Simulation summary

Calculations on a-SiC:H (19 at.% Si, 42 at.% C and 39 at.% H, ρ = 1.984 g/cm³) with r2SCAN+rVV10 (remark: a learned potential made the glass; this method failed its lab check; its conductivities tend to be low) yield an Allen–Feldman thermal conductivity κAF at T = 600 K of 0.818 W/(m·K).
Calculations on sodium replacing calcium in B1 CaS with r2SCAN with HSE06 band edges (remark: further charges may be stable) yield a ZPL energy for electron capture by the 0 charge state of 3.04 eV.
Calculations on a PrMg (110)/rhombohedral BaTiO3 (11-20) Schottky contact with r2SCAN+rVV10 with HSE06 band edges (remark: this method failed a lab check: a barrier's change between two metals on one substrate; 4f levels left out) yield an n-type barrier height of 0.24 eV and a p-type barrier height of 3.42 eV.
With r2SCAN+rVV10, we obtain for P4/nmm LaCuOS(001) on P-43m Cu3NbSe4(100) a shortest distance across the interface of 2.23 Å.